Simulation summary

Compound; Symmetry; System; Theory; Share of the density of states projected onto magnetic ions at the poorer edge of that gap [%]
SrLaMnO4; I4mm; double counting: following, kelvin: 600; PBEsol+DMFT at 600 K; 60